Computed values

Calculations on Co₃Ga₄Ge₄Ni [I4̄2m, No. 121] with DFT-LDA (remark: not the ground state; doubtful: it includes the strain energy of another functional's geometry) yield an energy of mixing from CoGaGe and NiGaGe in the P4/nmm structure of 5.200 meV/atom.